Within HSE06 hybrid DFT, N2 Sr1 V1 (P21/c) is found to have a calculated bandgap energy of 1.5 eV.